First-principles data

crystal  symmetry  case  functional  remark  ħω_p of the lowest plasmon (most conductive polarisation or polarisation average) [eV]
LuPt  No. 63  wavelength: 633, thickness: 10  PBEsol, for the best-conducting or the mean polarisation  above a zero of ε1 at 1.56 eV that is too damped to count  13.01
Li2Mg2In  No. 87  -  r²SCAN, for the best-conducting or the mean polarisation  above a zero of ε1 at 1.39 eV that is too damped to count  11.20
Li2PtSi  No. 131  -  r²SCAN, for the best-conducting or the mean polarisation  -  3.35
MgZnGa  P63mc  wavelength: 300, thickness: 10  PBEsol, for the best-conducting or the mean polarisation  above a zero of ε1 at 2.89 eV that is too damped to count  12.62
CsCl-type CaHg  Pm-3m  -  r²SCAN, for the best-conducting or the mean polarisation  -  6.83
CaCu2Al2  No. 139  -  r²SCAN, for the best-conducting or the mean polarisation  -  13.13
CaYPd  No. 62  wavelength: 633, thickness: 10  PBE, for the best-conducting or the mean polarisation  -  10.61
Co2AlB2  No. 65  wavelength: 450, thickness: 10  PBEsol, for the best-conducting or the mean polarisation  -  23.15
Sc2Hf3Ti7N12  No. 123  -  r²SCAN, for the best-conducting or the mean polarisation  -  2.57
BaMg7Hg2  No. 123  wavelength: 633, thickness: 10  PBEsol, for the best-conducting or the mean polarisation  -  9.25
β-TiCl3  -  -  r²SCAN, for the best-conducting or the mean polarisation  -  1.79
LiMg2In  No. 225  -  r²SCAN, for the best-conducting or the mean polarisation  -  11.33
CaAlSi  No. 109  -  r²SCAN, for the best-conducting or the mean polarisation  above a zero of ε1 at 1.00 eV that is too damped to count  14.09
Rh5CdZnIn37  No. 75  wavelength: 633, thickness: 10  r²SCAN, for the best-conducting or the mean polarisation  -  12.60
Li8Hg  No. 162  -  r²SCAN, for the best-conducting or the mean polarisation  -  8.39
Li2MgPb3  No. 123  -  r²SCAN, for the best-conducting or the mean polarisation  -  12.76
NaCuAs  P63/mmc  wavelength: 1550, thickness: 10  PBE, for the best-conducting or the mean polarisation  -  2.22
BaMg2Pt2  No. 139  wavelength: 633, thickness: 10  PBE, for the best-conducting or the mean polarisation  -  8.09
BaHgIn3  No. 107  -  r²SCAN+rVV10, for the best-conducting or the mean polarisation  -  9.82
PtZn6Ge  No. 225  wavelength: 532, thickness: 10  PBEsol, for the best-conducting or the mean polarisation  -  14.26
AuBe5-type ZrCu5  -  -  r²SCAN, for the best-conducting or the mean polarisation  -  9.99
MgCdAs  No. 216  wavelength: 800, thickness: 10  PBEsol, for the best-conducting or the mean polarisation  -  11.30
CaB2  No. 191  -  r²SCAN, for the best-conducting or the mean polarisation  -  3.62
YGe2  Cmmm  -  r²SCAN, for the best-conducting or the mean polarisation  -  15.93